First-principles data

HSEsol gives Ca10Ge16B6O51 (Pba2) a formation energy of -2.40 eV per atom. GGA-PBEsol gives ordered Sn0.25Ge0.75S2 (No. 5) a formation energy of -0.34 eV per atom.